When monoclinic ScCr$_3$Se$_4$S$_2$ [C2/m] is calculated with r2SCAN+rVV10, the unit cell volume is 400.8 Å³ and the number of atoms in the cell is 20. When rhombohedral Ti$_4$S$_9$ [R$\bar{3}$m] is calculated with r2SCAN+rVV10, the unit cell volume (hexagonal axes, 78 atoms) is 1498 Å³. When hexagonal Nb$_2$AuAl$_3$ [P6$_3$/mmc] is calculated with DFT-r2SCAN, the unit cell volume is 191.8 Å³ and the number of formula units Z is 2. We ran optB88-vdW on tetragonal RhPdBi$_4$ [P4/mmm] and found that its unit cell volume is 165.0 Å³ and its number of formula units Z is 1. We ran DFT (LDA) on monoclinic HfZr$_2$Pt$_4$As$_4$ [Pm] and found that its unit cell volume is 191.4 Å³, its number of formula units Z is 1 and its volume per atom is 17.40 Å³. When CuPt-ordered In$_{0.5}$Al$_{0.5}$P is calculated with DFT-PBE, the unit cell volume (hexagonal axes) is 282.2 Å³ and the number of atoms in the cell is 12. When cubic CuTi$_2$Se$_4$ [Fd$\bar{3}$m] is calculated with DFT-r2SCAN, the unit cell volume is 1164 Å³ and the number of formula units Z is 8. When orthorhombic LaNiAl$_2$ [Cmmm] is calculated with DFT-r2SCAN, the unit cell volume is 326.6 Å³ and the number of formula units Z is 4. We ran DFT-PBE on C15 SrPd$_2$ and found that its unit cell volume is 499.0 Å³ and its number of formula units Z is 8. When tetragonal ScTi$_2$Mn [P4/mmm] is calculated with DFT-r2SCAN, the unit cell volume is 296.8 Å³, the number of formula units Z is 4 and the volume per atom is 18.55 Å³. When YAu2Si2 [I4/mmm] is calculated with DFT-r2SCAN, the unit cell volume (10 atoms) is 183.7 Å³ and the volume per atom is 18.37 Å³. We ran DFT (LDA) on orthorhombic Cd$_5$SSe$_2$Te$_2$ [Imm2] and found that its unit cell volume (20 atoms) is 583.0 Å³. We ran r2SCANh on trigonal GaN (gallium mononitride) [P3m1] and found that its unit cell volume is 745.1 Å³ and its number of atoms in the cell is 66. When Mo2N [P-31m] is calculated with MACE-MPA-0 (machine-learned potential), the unit cell volume (9 atoms) is 111.6 Å³. We ran PW91 on A15 trivanadium silicide and found that its unit cell volume (Z = 2) is 104.1 Å³ and its volume per atom is 13.02 Å³. We ran DFT-r2SCAN on monoclinic La$_3$Au$_8$Ga$_3$ [C2/m] and found that its unit cell volume (28 atoms) is 592.2 Å³. When monoclinic CuSnZnMnSe$_4$ [C2] is calculated with DFT-HSE06, the unit cell volume (16 atoms) is 408.2 Å³ and the volume per atom is 25.51 Å³. When trigonal Ra$_6$BaIr$_2$Te$_2$ [P$\bar{3}$m1] is calculated with r2SCAN+rVV10, the unit cell volume (11 atoms) is 516.3 Å³ and the volume per atom is 46.94 Å³. When monoclinic NbMoS$_2$Se$_2$ [Cm] is calculated with GFN1-xTB (tight binding), the unit cell volume (12 atoms) is 204.7 Å³. When Nb3Fe [Fm-3m] is calculated with DFT-HSE06 (remark: doubtful: a missing or small moment may come from starting with too little spin, or none), the unit cell volume (Z = 4) is 251.0 Å³. We ran DFT-r2SCAN on rhombohedral TlMgGaO$_4$ [R3m] and found that its unit cell volume (hexagonal axes, Z = 3) is 256.2 Å³ and its volume per atom is 12.20 Å³. We ran rev-vdW-DF2 on hexagonal BAs (boron monoarsenide) [P$\bar{6}$m2] and found that its unit cell volume (4 atoms) is 73.24 Å³. We ran optB88-vdW on AlB2-type niobium diboride and found that its unit cell volume is 28.21 Å³, its number of atoms in the cell is 3 and its volume per atom is 9.402 Å³. When monoclinic Sr$_2$GaSiAs [P2$_1$/m] is calculated with DFT-PBEsol, the unit cell volume (10 atoms) is 281.5 Å³.